Computed values

| formula | method | E(lowest collinear) − E(spin spiral) [meV per magnetic atom] | turn angle per unit length of the magnetic spiral [° per nm] | canting angle from collinear alignment of the spin spiral's closest spins that rotate relative to each other [°] | share of the cost of twisting the spins removed by exchange frustration [%] |
|---|---|---|---|---|---|
| full-Heusler MnFe2Si | r2SCAN | 0.0 | 0 | 0.00 | 20 |